compound & symmetry & method & formation energy [eV per atom] \\
\hline
InMnY & No. 12 & PET-OMat-S (machine-learned potential) & -0.16 \\